Simulation summary

Crystal  Symmetry  System  Theory  Result
DyO8Rb3Ta2  P-3m1  -  r2SCAN shifted to the HSE06 gap  refractive index at 589 nm (across c) 1.76; refractive index at 589 nm (along c) 1.81
C2H9AsN4O4S  P-1  -  r2SCAN+rVV10  electrons per atom (filled shells, S 3p) 4.4; band centre from the valence band top (filled shells, S 3p) -1.12 eV
AsCs2PPb2  R3m  (1,1) superlattice  PET-OMAD-S (machine-learned potential)  bulk modulus 21 GPa
HfV2SiC4  P3m1  at 8 GPa  HSE06  calculated band gap 0.00 eV